## HfPtSi2 [Pmma]
PBE results
unit cell volume (Z = 2): 130.8 Å³
volume per atom: 16.35 Å³

## calcium orthostannate (Ca2SnO4) [Pbam]
r²SCAN+rVV10 results
unit cell volume: 180.5 Å³
number of formula units Z: 2

## HfRuN2 [Pmma]
PBEsol results
unit cell volume: 84.35 Å³
number of atoms in the cell: 8

## SrRuP [P4/nmm]
PBEsol results
unit cell volume (6 atoms): 140.5 Å³

## tetragonal yttrium niobate [I4_1/a]
HSE06 results
unit cell volume (24 atoms): 295.5 Å³

## CoCu11 [C2/m]
r²SCAN results
unit cell volume (Z = 2): 275.3 Å³

## spinel trinickel tetrasulfide
r²SCAN results
unit cell volume (Z = 8): 828.5 Å³
volume per atom: 14.79 Å³

## K2MgCdBi2 [P-4m2]
PBEsol results
unit cell volume: 197.3 Å³
number of formula units Z: 1

## MoRh9 [P-6m2]
PET-OMat-S (machine-learned potential) results
unit cell volume: 142.4 Å³
number of atoms in the cell: 10

## InGa3AlP5 [R3m]
r²SCAN results
unit cell volume (hexagonal axes): 641.0 Å³
number of formula units Z: 3
volume per atom: 21.37 Å³

## ordered Sn0.4Ge0.6Se0.4S0.6 [Cm]
PBEsol results
unit cell volume (20 atoms): 447.6 Å³

## La2Y2In2O [I4/mmm]
HSE06 results
unit cell volume: 384.6 Å³
number of formula units Z: 2

## BaMn2AsP [I4mm]
r²SCAN results
unit cell volume: 223.2 Å³
number of formula units Z: 2

## Pr2BiO2 [I4/mmm]
r²SCAN results
unit cell volume (Z = 2): 230.7 Å³

## TaRuCu4 [F-43m]
MS-B86bl results
unit cell volume (24 atoms): 299.4 Å³

## Ti3C [Immm]
HSE06 results
unit cell volume (8 atoms): 115.0 Å³

## BaCaMg [P4/nmm]
r²SCAN results
unit cell volume: 272.5 Å³
number of atoms in the cell: 6
volume per atom: 45.41 Å³

## Mg3Ir2CuIn3 [P-62m]
r²SCAN results
unit cell volume (9 atoms): 159.0 Å³
volume per atom: 17.67 Å³

## CdSe [Pmmn]
HSE06 results
unit cell volume: 380.4 Å³
number of atoms in the cell: 12

## Al6PAs5 [Pm]
PBEsol results
unit cell volume: 269.8 Å³
number of atoms in the cell: 12
volume per atom: 22.49 Å³

## ordered Hf0.5Zr0.5 [P-6m2]
PBE results
unit cell volume (2 atoms): 45.98 Å³
volume per atom: 22.99 Å³

## TiNiAl [Amm2]
PET-OMat-S (machine-learned potential) results
unit cell volume: 336.5 Å³
number of formula units Z: 8
volume per atom: 14.02 Å³

## Li2PdGa [F-43m]
r²SCAN+rVV10 results
unit cell volume (16 atoms): 218.4 Å³

## Pt2Ni3 [Immm]
PET-OMat-S (machine-learned potential) results
unit cell volume: 128.6 Å³
number of formula units Z: 2

## YSc2N3 [P-3m1]
r²SCAN results
unit cell volume: 74.72 Å³
number of atoms in the cell: 6

## Sr2VInAl2S8 [P-42m]
PBEsol results
unit cell volume (Z = 1): 333.5 Å³

## vanadium antimonate (VSbO4) [I4_1md]
r²SCANh results
unit cell volume: 261.6 Å³
number of atoms in the cell: 24

## LaNiSi [I4_1md]
rev-vdW-DF2 results
unit cell volume: 242.3 Å³
number of formula units Z: 4
volume per atom: 20.20 Å³

## NiAl6 [R-3m]
EAM (force field) results
unit cell volume (hexagonal axes, 21 atoms): 319.2 Å³
volume per atom: 15.20 Å³

## magnesium alanate (MgAl2H8) [P-3m1]
LDA results
unit cell volume (Z = 1): 127.1 Å³

## MgCu2Ga [Fm-3m]
PBEsol results
unit cell volume: 218.4 Å³
number of atoms in the cell: 16
volume per atom: 13.65 Å³

## Pt5In3 [Pbam]
r²SCAN results
unit cell volume: 270.4 Å³
number of formula units Z: 2